Computed values

Q: What does r2SCAN+U shifted to the HSE06 gap give for Cu3Ni(OH)6Br2 (R-3m, rhombohedral)?
A: The static refractive index n(0) is 1.88, the high-frequency dielectric constant is 3.54, the n at 589 nm is 1.94, the long-wavelength Δn is 0.075, the Δn(589 nm) is 0.103 and the νd is 19.

Q: What does r2SCAN shifted to the HSE06 gap give for YBi2O4I (P4/mmm, tetragonal)?
A: The static refractive index n(0) is 2.41, the high-frequency dielectric constant is 5.81, the n at 589 nm is 2.56, the long-wavelength Δn is 0.091, the Δn(589 nm) is 0.116 and the direct absorption onset at α = 1 μm⁻¹ is 2.70 eV.

Task: estimate the r2SCAN shifted to the HSE06 gap result for NaBrF6 (R-3, rhombohedral).
Answer: static refractive index n(0) 1.70, high-frequency dielectric constant 2.88, n at 589 nm 1.74, long-wavelength Δn 0.002, Δn(589 nm) 0.001 and νd 22

Q: What does r2SCAN shifted to the HSE06 gap give for RbCmW2O8 (C2/c, monoclinic)?
A: The static refractive index n(0) is 2.06, the high-frequency dielectric constant is 4.24, the n at 589 nm is 2.11, the long-wavelength Δn is 0.050, the Δn(589 nm) is 0.055 and the νd is 33.

Task: estimate the r2SCAN shifted to the HSE06 gap result for Zn2(HPO3)2·5H2O (P-1).
Answer: static refractive index n(0) 1.52, high-frequency dielectric constant 2.32, n at 589 nm 1.53, long-wavelength Δn 0.005, Δn(589 nm) 0.006 and νd 72

Task: estimate the r2SCAN+rVV10 shifted to the HSE06 gap result for Cs2RbAlAs2 (Ibam).
Answer: static refractive index n(0) 2.54, high-frequency dielectric constant 6.47, n at 589 nm 3.01, long-wavelength Δn 0.131, Δn(589 nm) 0.305 and direct absorption onset at α = 1 μm⁻¹ 1.73 eV

Q: What does r2SCAN+rVV10 shifted to the HSE06 gap give for C14H30N2O14 (P-1)?
A: The static refractive index n(0) is 1.57, the high-frequency dielectric constant is 2.48, the n at 589 nm is 1.59, the long-wavelength Δn is 0.044, the Δn(589 nm) is 0.047 and the νd is 69.

Task: estimate the r2SCAN+rVV10 shifted to the HSE06 gap result for FrMgI3 (P63/mmc, hexagonal).
Answer: static refractive index n(0) 1.95, high-frequency dielectric constant 3.80, n at 589 nm 2.00, long-wavelength Δn 0.001, Δn(589 nm) 0.002 and νd 26

Task: estimate the r2SCAN shifted to the HSE06 gap result for Na2MgZrS4 (P2/m, monoclinic).
Answer: static refractive index n(0) 2.38, high-frequency dielectric constant 5.68, n at 589 nm 2.65, long-wavelength Δn 0.201, Δn(589 nm) 0.445 and direct absorption onset at α = 1 μm⁻¹ 2.09 eV

Q: What does r2SCAN+U shifted to the HSE06 gap give for pyrochlore Lu2V2O7?
A: The static refractive index n(0) is 2.32, the high-frequency dielectric constant is 5.37, the n at 589 nm is 2.45, the direct absorption onset at α = 1 μm⁻¹ is 2.72 eV, the computed onset–gap separation (E_onset − E_gap) is 0.62 eV and the direct absorption onset at α = 10 μm⁻¹ is 2.81 eV.

Task: estimate the r2SCAN shifted to the HSE06 gap result for CaLa2SnO6 (R-3, rhombohedral).
Answer: static refractive index n(0) 1.97, high-frequency dielectric constant 3.89, n at 589 nm 2.01, long-wavelength Δn 0.068, Δn(589 nm) 0.071 and νd 41

Q: What does r2SCAN shifted to the HSE06 gap give for indium orthoniobate (Cmcm, orthorhombic)?
A: The static refractive index n(0) is 1.92, the high-frequency dielectric constant is 3.68, the n at 589 nm is 1.95, the long-wavelength Δn is 0.084, the Δn(589 nm) is 0.088 and the νd is 38.